Q: What does DFT-r2SCAN give for LaAs2P3 (P2_1/m)?
A: The ω_p is 0.48 eV, the v_F,rms is 2.07 ×10⁵ m/s, the bulk resistivity × electron mean free path is 469 ×10⁻¹⁶ Ω m², the minimum plasma frequency is 0.32 eV, the ħω_p (max) is 0.55 eV and the ρλ along the most favorable axis is 366 ×10⁻¹⁶ Ω m².

Task: estimate the DFT-r2SCAN result for the Sc-Pd-Au compound Sc5PdAu4 (P4/mmm).
Answer: ω_p 5.40 eV, v_F,rms 5.99 ×10⁵ m/s, bulk resistivity × electron mean free path 10.5 ×10⁻¹⁶ Ω m², minimum plasma frequency 4.87 eV, ħω_p (max) 5.64 eV and ρλ along the most favorable axis 9.52 ×10⁻¹⁶ Ω m²

Task: estimate the DFT-r2SCAN result for Hf4IrAs (P4/mcc).
Answer: ω_p 2.79 eV, v_F,rms 2.83 ×10⁵ m/s, bulk resistivity × electron mean free path 21.3 ×10⁻¹⁶ Ω m², minimum plasma frequency 2.10 eV, ħω_p (max) 3.80 eV and ρλ along the most favorable axis 14.1 ×10⁻¹⁶ Ω m²

Q: What does DFT-r2SCAN give for Y6InP2S3 (C2/m)?
A: The ω_p is 3.16 eV, the v_F,rms is 5.62 ×10⁵ m/s, the bulk resistivity × electron mean free path is 28.7 ×10⁻¹⁶ Ω m², the minimum plasma frequency is 2.90 eV, the ħω_p (max) is 3.34 eV and the ρλ along the most favorable axis is 25.0 ×10⁻¹⁶ Ω m².

Q: What does DFT-r2SCAN give for the calcium ruthenium rhodium silicide CaRuRhSi2 (I-4m2)?
A: The ω_p is 4.05 eV, the v_F,rms is 4.72 ×10⁵ m/s, the bulk resistivity × electron mean free path is 15.0 ×10⁻¹⁶ Ω m², the minimum plasma frequency is 3.70 eV, the ħω_p (max) is 4.67 eV and the ρλ along the most favorable axis is 11.1 ×10⁻¹⁶ Ω m².

Task: estimate the DFT-r2SCAN result for the Ta-Co-Rh-Ga compound TaCoRhGa (F-43m).
Answer: ω_p 1.44 eV, v_F,rms 2.75 ×10⁵ m/s, bulk resistivity × electron mean free path 66.0 ×10⁻¹⁶ Ω m² and transport spin polarization P_t 100 %

Q: What does r²SCAN+rVV10 give for the barium platinum antimonide Ba3Pt4Sb4 (Immm)?
A: The ω_p is 3.14 eV, the v_F,rms is 5.68 ×10⁵ m/s, the bulk resistivity × electron mean free path is 30.7 ×10⁻¹⁶ Ω m², the minimum plasma frequency is 1.93 eV, the ħω_p (max) is 4.03 eV and the ρλ along the most favorable axis is 21.5 ×10⁻¹⁶ Ω m².

Q: What does DFT-r2SCAN give for the Ti-V-Mo compound Ti2V5Mo2 (C2/m)?
A: The ω_p is 3.15 eV, the v_F,rms is 2.36 ×10⁵ m/s, the bulk resistivity × electron mean free path is 12.9 ×10⁻¹⁶ Ω m², the minimum plasma frequency is 2.32 eV, the ħω_p (max) is 4.23 eV and the ρλ along the most favorable axis is 7.34 ×10⁻¹⁶ Ω m².